Calculations on Pb₂TiNbO₆ (space group P4/mmm) with PW91 (remark: doubtful) yield a net moment of 0.00 μB/formula unit.

With r2SCAN+rVV10, we obtain for Ca₅B₃N₆ (space group Im-3m) a net moment of 0.00 μB/formula unit.

With r2SCAN, we obtain for TiFeNiAl (space group P4/nmm) (remark: the magnetic order is undecided) a net moment of 0.00 μB/formula unit.

Calculations on Sr₂AuO₃ (space group C2/m) with r2SCAN yield a net moment of 0.00 μB/formula unit.